First-principles data

When trigonal Mg₃ZnO₄ [P3m1] is calculated with PET-OMAD-S (machine-learned potential), the cell volume V is 95.41 Å³ and the number of formula units Z is 1.